DFT results

Within HSE06, La on Sr's site in SrGa2O4 in P21 (site 2a at 0.2 0 0.04) is found to have a (1+/0) donor level above the valence band of 4.75 eV and a (1+/0) donor level below the conduction band of 0.06 eV.